formula; symmetry; method; remark; result; expt.
SrTiN2; P4/nmm; r²SCAN+rVV10; -; "ρ_calc 4.72 g/cm^3; energy relative to the most stable decomposition products -130 meV per atom; cohesive energy Ec 5.79 eV atom⁻¹"; -
CdI2-type ytterbium(II) iodide; -; r2SCAN meta-GGA; -; "ρ_calc 5.66 g/cm^3; energy relative to the most stable decomposition products -124 meV per atom; cohesive energy Ec 3.27 eV atom⁻¹"; density = 5.8 g/cm³ (hexagonal)
Sr2RhO3; Immm; r2SCAN meta-GGA; -; "ρ_calc 6.02 g/cm^3; energy relative to the most stable decomposition products 14 meV per atom; cohesive energy Ec 5.21 eV atom⁻¹"; -
Na2HgSe2; I4/mmm; r²SCAN+rVV10; -; "ρ_calc 4.68 g/cm^3; energy relative to the most stable decomposition products 38 meV per atom; cohesive energy Ec 2.53 eV atom⁻¹"; -
Sr2H2ICl; P4mm; r2SCAN meta-GGA; -; "ρ_calc 4.03 g/cm^3; energy relative to the most stable decomposition products 17 meV per atom; cohesive energy Ec 3.38 eV atom⁻¹"; -
Mg2Rh3Al; Cmmm; r2SCAN meta-GGA; -; "ρ_calc 7.53 g/cm^3; energy relative to the most stable decomposition products 2 meV per atom; cohesive energy Ec 4.64 eV atom⁻¹; electronic DOS g(EF) 0.35 per eV per atom"; -
a-Ga18Ge35Te26Se21; -; r²SCAN+rVV10; a learned potential made the glass; "volumetric mass density 5.153 g/cm^3; modulus of elasticity 35.470 GPa; mean number of nearest neighbours 3.207; bond length averaged over all bonds 2.571 Å; energy of formation -0.148 eV atom⁻¹"; -
SrLaPd; Cmcm; r²SCAN+rVV10; -; "ρ_calc 5.34 g/cm^3; energy relative to the most stable decomposition products 44 meV per atom; cohesive energy Ec 4.04 eV atom⁻¹; electronic DOS g(EF) 0.91 per eV per atom"; -
ReAs2; P6_3/mmc; r2SCAN meta-GGA; -; "ρ_calc 10.51 g/cm^3; energy relative to the most stable decomposition products 172 meV per atom; cohesive energy Ec 4.36 eV atom⁻¹; electronic DOS g(EF) 0.73 per eV per atom"; -
ScRhAuSn; I-4m2; r2SCAN meta-GGA; -; "ρ_calc 10.74 g/cm^3; average nearest-neighbour interatomic distance 2.870 Å; unit-cell parameter a 4.438 Å; mean distance d_avg of the 12 nearest atoms from the Au site 2.959 Å"; -
a-Ge28Te56Se16; -; r²SCAN+rVV10; a learned potential made the glass; "volumetric mass density 5.125 g/cm^3; modulus of elasticity 19.627 GPa; mean number of nearest neighbours 2.637; bond length averaged over all bonds 2.613 Å; energy of formation 0.003 eV atom⁻¹"; -
LaSc2In2N5; C2/m; r2SCAN meta-GGA; -; "ρ_calc 6.563 g/cm^3; average nearest-neighbour interatomic distance 2.264 Å; unit-cell parameter a 10.87 Å; b 3.343 Å; cell parameter along the c axis 8.322 Å; interaxial angle β in the conventional cell 117.8 °"; -
a-Sb33Te22Se45; -; r²SCAN+rVV10; a learned potential made the glass; "volumetric mass density 5.375 g/cm^3; bond length averaged over all bonds 2.705 Å; energy of formation -0.104 eV atom⁻¹"; -
TiSnPtS6; P3m1; r²SCAN+rVV10; -; "ρ_calc 4.980 g/cm^3; average nearest-neighbour interatomic distance 2.461 Å; unit-cell parameter a 3.546 Å; cell parameter along the c axis 16.96 Å; mean distance d_avg of the 6 nearest atoms from the Ti site 2.454 Å"; -
Mg5Zn4Sn; P4/mmm; r2SCAN meta-GGA; -; ρ_calc 4.47 g/cm^3; -
a-Si16Sb16Se68; -; r²SCAN+rVV10; a learned potential made the glass; "volumetric mass density 4.240 g/cm^3; modulus of elasticity 14.387 GPa; mean number of nearest neighbours 2.533; bond length averaged over all bonds 2.438 Å; energy of formation -0.260 eV atom⁻¹"; -